DFT results

Calculations on a V_Zn center in ordered ZnTe0.125Se0.875 (space group F-43m, No. 216) (Wyck. 16e, frac. coords 0.62 0.62 0.62, defect's lowest-energy growth limit) with r²SCAN with HSE06 band edges (remark: further charges may be stable) yield a formation energy with Fermi level in mid gap of 1.35 eV.
Calculations on a F_O center in BaSn(PO4)2 (space group C2/m, No. 12) (most favourable growth environment for this defect, position 4i, (x, y, z) = (0.31, 0, 0.88)) with r²SCAN with HSE06 band edges yield a formation energy with Fermi level in mid gap of 0.17 eV.
Calculations on a Li_Sr center in strontium magnesium tetrafluoride (space group Cmc2_1, No. 36) (under the most favorable growth conditions for the defect) with r²SCAN with HSE06 band edges (remark: further charges may be stable) yield a formation energy with Fermi level in mid gap of -0.88 eV.
With r²SCAN with HSE06 band edges, we obtain for a Li_Ca center in Ca3In2Si3O12 (space group Ia-3d, No. 230) (under the most favorable growth conditions for the defect) (remark: further charges may be stable) a formation energy with Fermi level in mid gap of 0.73 eV.
Calculations on a Ba_Y center in Ba2YAlSe5 (space group P-1, No. 2) (under the most favorable growth conditions for the defect) with r²SCAN+rVV10 with HSE06 band edges yield a formation energy with Fermi level in mid gap of 0.70 eV.
With r²SCAN+rVV10 with HSE06 band edges, we obtain for a Hg_Cd center in ordered Hg0.25Cd0.75Cl2 (space group R-3m, No. 166) (in equilibrium with the competing phases the host would decompose into) (remark: further charges may be stable) a formation energy with Fermi level in mid gap of 0.09 eV.
With r²SCAN+rVV10 with HSE06 band edges, we obtain for a Sm_Cs center in CsSmSiS4 (space group P2_12_12_1, No. 19) (under the most favorable growth conditions for the defect) (remark: further charges may be stable) a formation energy with Fermi level in mid gap of 2.25 eV.
Calculations on a Si_Ge center in zinc-blende Ge0.5Si0.5 (space group F-43m, No. 216) (under the most favorable growth conditions for the defect) with r²SCAN with HSE06 band edges yield a formation energy with Fermi level in mid gap of -0.01 eV.
With r²SCAN with HSE06 band edges, we obtain for a H_i center in Ba3W2O9 (space group R-3c, No. 167) (under the most favorable growth conditions for the defect) a formation energy with Fermi level in mid gap of 0.42 eV.
Calculations on an In_Y center in Y3InO6 (space group R-3, No. 148) (under the most favorable growth conditions for the defect) with r²SCAN with HSE06 band edges (remark: further charges may be stable) yield a formation energy with Fermi level in mid gap of 0.39 eV.
With r²SCAN with HSE06 band edges, we obtain for a Mg_Ga center in Sr2ScGaS5 (space group Cmc2_1, No. 36) (under the most favorable growth conditions for the defect) a formation energy with Fermi level in mid gap of 0.16 eV.
With r²SCAN with HSE06 band edges, we obtain for Ge on As's site in RhSbAs (space group P21/c) (in the growth that favours it most) a formation energy with Fermi level in mid gap of 0.25 eV.
Calculations on a Sr_Ag center in AgMgGaSe3 (space group Cm, No. 8) (under the most favorable growth conditions for the defect) with r²SCAN+rVV10 with HSE06 band edges yield a formation energy with Fermi level in mid gap of 1.63 eV.
With r²SCAN+rVV10 with HSE06 band edges, we obtain for Co on Nd's site in TlNdS2 (space group R-3m) (in the growth that favours it most) (remark: further charges may be stable) a formation energy with Fermi level in mid gap of 0.95 eV.
Calculations on a V_C center in C18H18Br2N2 (space group P2_1/c, No. 14) (defect on 4e at 0.19, 0.09, 0.39, at the chemical potentials of the phases the host would decompose to) with r²SCAN+rVV10 with HSE06 band edges yield a formation energy with Fermi level in mid gap of 0.97 eV.
With r²SCAN+rVV10 with HSE06 band edges, we obtain for a Li_Hg center in CsLiHgTe2 (space group I-4m2, No. 119) (under the most favorable growth conditions for the defect) (remark: further charges may be stable) a formation energy with Fermi level in mid gap of -0.06 eV.
With r²SCAN with HSE06 band edges, we obtain for In vacancy in ScInF4 (space group C2/c) (in the growth that favours it most) a formation energy with Fermi level in mid gap of -0.15 eV.
With r²SCAN with HSE06 band edges, we obtain for a Zr_Sc center in Sr6Sc2Al4O15 (space group C2, No. 5) (under the most favorable growth conditions for the defect) a formation energy with Fermi level in mid gap of -1.10 eV.
With r²SCAN with HSE06 band edges, we obtain for a V_Cu center in CuAlTeSe (space group Cc, No. 9) (under the most favorable growth conditions for the defect) a formation energy with Fermi level in mid gap of -0.27 eV.
With r²SCAN with HSE06 band edges, we obtain for Zn on Sc's site in FrSc(SeO4)2 (space group P-3) (in equilibrium with the phases into which the crystal would decompose) (remark: further charges may be stable) a formation energy with Fermi level in mid gap of 0.29 eV.
Calculations on a Lu_i center in Lu4Zr3O12 (space group P1, No. 1) (under the most favorable growth conditions for the defect) with r²SCAN with HSE06 band edges (remark: further charges may be stable) yield a formation energy with Fermi level in mid gap of 1.07 eV.
With r²SCAN with HSE06 band edges, we obtain for an Al_Mg center in BaMgO2 (space group Cmcm, No. 63) (under the most favorable growth conditions for the defect) a formation energy with Fermi level in mid gap of -1.22 eV.
With r²SCAN with HSE06 band edges, we obtain for a Cr_Ti center in CaTiTeO6 (space group P312, No. 149) (under the most favorable growth conditions for the defect) a formation energy with Fermi level in mid gap of 0.08 eV.
Calculations on a Zr_Tm center in LaTmO3 (space group Pnma, No. 62) (under the most favorable growth conditions for the defect) with r²SCAN with HSE06 band edges yield a formation energy with Fermi level in mid gap of -1.22 eV.